MgZnO₂ (No. 156)
functional: r²SCAN
conventional cell volume: 114.1 Å³
number of formula units Z: 3
volume per atom: 9.507 Å³

BeHg₃STe₃ (No. 38)
functional: r²SCAN
conventional cell volume (Z = 2): 473.5 Å³
volume per atom: 29.59 Å³